{"formula": "monoclinic Sc2GeTe4", "sg": "C2/m, monoclinic", "case": "(100) slab", "xc": "RPBE", "RPBE ΔE_ads(*C) [eV]": 4.70}